First-principles data

Crystal  Space group  Theory  Remark  Energy of formation [eV per atom]
Rb3YAs2S8  P21  r²SCAN+rVV10  -  -1.1
Sr3PdZn3  C2/m  r2SCAN meta-GGA  -  -0.4
Fe5Co  P2/m  r2SCAN meta-GGA  doubtful: it includes the strain energy of another functional's geometry  -0.1
Ir2CuSi  Fm-3m  r2SCAN meta-GGA  -  -0.4
Be2Al2Si2P3N3  P1  DFT (PBEsol)  -  -0.6
EuZnGe  P63/mmc  r2SCAN meta-GGA  -  -0.7
Al2TeS2  I41md  r²SCAN+rVV10  -  -1.0
AgCd2GaTe4  I-42m  MACE-MPA-0 (machine-learned potential)  -  -0.4